At the PBEsol+DMFT level, monoclinic NiSnBiSb (Pm) shows an electronic heat capacity coefficient γ of 6.048 mJ/(mol K²).
At the PBEsol+DMFT level, tetragonal Mn₂Al (I4/mmm) (-1% biaxial strain parallel to (110)) shows an electronic heat capacity coefficient γ of 8.955 mJ/(mol K²).
According to r2SCAN meta-GGA, Ta3Fe5B2 (P4/mbm) has an energy above hull of 120 meV/atom, a cohesive energy of 6.22 eV/atom, a states at Fermi level of 0.29 per eV per atom, an unenhanced Sommerfeld coefficient of 6.9 mJ/(mol K²), a density of 12.36 g/cm³ and a formation energy with spin-orbit coupling of -0.269 eV/atom.
At the r2SCAN meta-GGA level, rhombohedral Li(O₂)₄ (R3̄m) shows a vibrational entropy (50 K) of 26.1 J/(mol K), a vibrational entropy (100 K) of 84.6 J/(mol K), a vibrational entropy (200 K) of 184.5 J/(mol K), a vibrational entropy (298 K) of 253.8 J/(mol K), a vibrational entropy (600 K) of 387.0 J/(mol K) and a vibrational entropy (1000 K) of 493.2 J/(mol K).
At the PBEsol+DMFT level, WRuIr2 (Amm2) shows an electronic heat capacity coefficient γ of 3.880 mJ/(mol K²).
At the r2SCAN meta-GGA level, orthorhombic SrCaPd₂Zn (Imm2) shows an energy above hull of 8 meV/atom, a cohesive energy of 3.36 eV/atom, a states at Fermi level of 0.43 per eV per atom, an unenhanced Sommerfeld coefficient of 5.05 mJ/(mol K²) and a density of 5.96 g/cm³.
At the r2SCAN meta-GGA level, monoclinic BaIr₂SnSb (P2₁/m) shows an energy above hull of 76 meV/atom, a cohesive energy of 4.94 eV/atom, a states at Fermi level of 0.70 per eV per atom, an unenhanced Sommerfeld coefficient of 8.25 mJ/(mol K²), a density of 10.86 g/cm³ and a formation energy with spin-orbit coupling of -0.507 eV/atom.
According to PBEsol+DMFT, hexagonal ZrMo₆P₄ (P6̄m2) has an electronic heat capacity coefficient γ of 19.54 mJ/(mol K²).
According to r2SCAN meta-GGA, monoclinic BaCu₂F₈ (C2) has a vibrational entropy (50 K) of 38 J/(mol K), a vibrational entropy (100 K) of 104 J/(mol K), a vibrational entropy (200 K) of 217 J/(mol K), a vibrational entropy (298 K) of 301 J/(mol K), a vibrational entropy (600 K) of 474 J/(mol K) and a vibrational entropy (1000 K) of 610 J/(mol K).
At the r²SCAN+rVV10 level, a-Bi–Si–Nb–O (25.3 at.% Bi, 5.9 at.% Si, 5.5 at.% Nb and 63.4 at.% O) (remark: a learned potential made the glass) shows a vibrational entropy at 300 K of 3.03 k_B per atom and a zero-point energy of 62.2 meV/atom.
At the PBEsol+DMFT level, orthorhombic manganese tetraboride (MnB₄) (Pnnm) (+0.75% [001] uniaxial strain) shows an electronic heat capacity coefficient γ of 9.520 mJ/(mol K²).
At the PET-MAD, harmonic, on a structure that the potential relaxed and DFT didn't level, orthorhombic ZnAl₂SiO₆ (Cmce) shows a ratio of the lowest phonon gap's upper edge to its lower (1 if there is no gap) by a learned potential of 1.11, a zero-point energy by a learned potential of 88.4 meV per atom and a vibrational entropy at 298 K by a learned potential of 130 J/(mol K).